First-principles data

Crystal	Symmetry	Functional	Reflectance dip wavelength [nm]	Reflectivity at the dip [%]
TaIr2Ge2	Pnnm, No. 58	r²SCAN	660	48
La2Ir4InSb3	P-4m2, No. 115	r²SCAN	630	43
ZrPTe	P4/nmm, No. 129	r²SCAN+rVV10	660	34
Nb2RhTe6	C2/m, No. 12	r²SCAN+rVV10	580	38